Calculated properties

According to r²SCAN, AlTi₂N MAX phase (-1.5% biaxial strain in the (11-20) plane) has a mean density of states in a window of roughly ±0.2 eV centred on EF of 0.439 states/eV per atom, an elastic strain energy of 7.018 meV/atom and a mean biaxial stress (tension positive) of -5.933 GPa.